Simulation summary

At the DFT (r2SCAN) level, Zn₂Rh₃Sb [No. 164] (uniaxial strain ε = -0.8% along [112̄0]) shows an electronic DOS in a window of about ±0.2 eV centered on the Fermi energy of 0.422 states/eV per atom.
At the DFT (r2SCAN) level, Ga₄RuY [No. 11] shows a reflectance (λ = 450 nm) of 56 %, a reflectance (λ = 550 nm) of 56 %, a reflectance (λ = 633 nm) of 57 % and a reflectance (λ = 650 nm) of 57 %.
At the a learned potential (on structures that it relaxed and DFT didn't) level, SrSiF₆ [No. 166] (ion: F, by: vacancy, directions: 3) shows a ML-potential V_F diffusion barrier E_mig for transport in all three directions of 0.933 eV.
According to DFT (r2SCAN), HgPd₆Ti [No. 123] has an ε2 at 0.5 eV excluding the intraband (Drude) term of 42, an ε2 at 0.75 eV excluding the intraband (Drude) term of 27, an ε2 at 1 eV excluding the intraband (Drude) term of 26, an ε2 at 1.25 eV excluding the intraband (Drude) term of 30, an ε2 at 1.5 eV excluding the intraband (Drude) term of 40 and an ε2 at 2 eV excluding the intraband (Drude) term of 43.
According to DFT-PBEsol, CdZn₅MgO₇ [No. 8] has a min. optical phonon freq. at Γ (imag. as negative) of 48.20 cm⁻¹.
At the DFT (r2SCAN) level, PtRh₃Mg₄ [No. 139] shows a CIELAB lightness L* of 82, a CIELAB a* (+ red, − green) of -1, a CIELAB b* (+ yellow, − blue) of 6 and a chroma in the CIE L*a*b* colour space of 6.
At the r2SCAN+rVV10 level, CaScSb [I4/mmm] shows an electric field gradient Vzz at Ca of -1.44 ×10²¹ V/m², an asymmetry parameter η of the Ca EFG tensor of 0.00, a modulus of the calcium nuclear quadrupole coupling e²Qq/h of 1.42 MHz, a highest Ca NQR frequency of 0.304 MHz, an electric field gradient Vzz at Sc of -3.41 ×10²¹ V/m² and an asymmetry parameter η of the Sc EFG tensor of 0.65.
At the DFT (r2SCAN) level, NiAsO₄ [No. 109] shows a max. atomic spin moment ms of 0.999 μ_B.
According to DFT (r2SCAN), Lu2ZnS4 [Pnma] has a number of electrons in occupied 5d states per Lu atom of 1.8, a number of electrons in occupied 4f states per Lu atom of 14, a band center ε_4f − E_VBM of occupied Lu states of -3.93 eV, a number of electrons in occupied 3d states per Zn atom of 10, a band center ε_3d − E_VBM of occupied Zn states of -6.09 eV and a number of electrons in occupied 3p states per S atom of 4.9.
According to DFT (r2SCAN), Al₇Cu₂Y₂Ca [No. 166] has a shear modulus of 66.4 GPa, an E-modulus of 159 GPa, a Poisson's coefficient ν of 0.20, a mass density of 3.98 g/cc, a B of 87.1 GPa and an elastic anisotropy index Aᵁ of 0.03.
According to r2SCAN, against HSE06's band edges, a Cl interstitial defect in ZnSiN₂ [No. 115] has a donor level below the CBM of 1.42 eV, an acceptor level position above Ev of 2.71 eV and a depth of the defect's deepest level from the nearer band edge of 1.42 eV.
At the DFT (r2SCAN) level, Co₂SiP [No. 14] shows a ρλ along the worst axis of 52.9 ×10⁻¹⁶ Ω m².
At the TASK level, PdNiY₂As₂ [No. 26] (uniaxial strain ε = -0.8% along [010]) shows an electronic DOS in a window of about ±0.4 eV centered on the Fermi energy of 0.307 states/eV per atom.
At the r2SCAN with hybrid band edges level, amorphous Ba₀.₂Zn₀.₈O in contact with 4H-SiC (remark: a learned potential made the glass) shows a valence band discontinuity ΔEv (positive if higher in 4H-SiC) of 1.981 eV.
At the DFT (r2SCAN) level, Ag₉Ru₁₀Zr₅Sc₁₀Si [No. 79] shows a cell volume per atom of 17.6 Å3/atom.
According to hybrid DFT (HSE06), LiNa₂Sb [No. 194] has a calculated lowest direct bandgap of 1.291 eV.
At the DFT (r2SCAN) level, InNi₂Lu₂ [No. 65] shows a cell volume per atom of 19.0 Å3/atom.
According to r2SCAN+rVV10, VFeSb (110) (F4̄3m) grown on AlInAs₂ (100) (P4̄m2) [zincblende (110)] has a work of separation per unit area of 2.37 J/m2, a minimum interfacial distance of 2.35 angstrom and an interfacial dipole of -0.15 eV.
According to DFT (r2SCAN), Al₃O₃N [No. 62] has a mean Bader basin volume V_Bader of Al of 3.4 Å^3, a mean Bader basin volume V_Bader of O of 12.8 Å^3 and a mean Bader basin volume V_Bader of N of 14.9 Å^3.
According to DFT (r2SCAN), ScB₃O₆ [No. 5] has a mean Bader basin volume V_Bader of Sc of 9.3 Å^3, a mean Bader basin volume V_Bader of B of 1.5 Å^3 and a mean Bader basin volume V_Bader of O of 16.7 Å^3.
At the DFT (r2SCAN) level, Zn3(BO3)(PO4) [P-6] shows a heat of formation of -2.12 eV atom⁻¹.
At the r2SCAN+rVV10 level, C10H6Cl6HgN2 [P-4b2] shows a shear modulus of 3.5 GPa, an E-modulus of 9.7 GPa, a Poisson's coefficient ν of 0.39, a mass density of 2.55 g/cc, a B of 14.1 GPa and an elastic anisotropy index Aᵁ of 5.4.
According to optB88-vdW, Al₂GaPdLa [No. 44] (remark: doubtful: it includes the strain energy of another functional's geometry) has a heat of formation of -0.73 eV atom⁻¹.
At the DFT (r2SCAN) level, Ag₂TeS₃ [No. 9] (remark: without LO-TO splitting) shows an ω_max(Γ) of 364 cm⁻¹.